DFT results

With DFT (r2SCAN), we obtain for Ca2 La2 Rh3 (R-3m, rhombohedral) an interband contribution to ε<sub>2</sub> at 0.5 eV of 28, an interband contribution to ε<sub>2</sub> at 0.75 eV of 44, an interband contribution to ε<sub>2</sub> at 1 eV of 44, an interband contribution to ε<sub>2</sub> at 1.25 eV of 32, an interband contribution to ε<sub>2</sub> at 1.5 eV of 24 and an interband contribution to ε<sub>2</sub> at 2 eV of 15.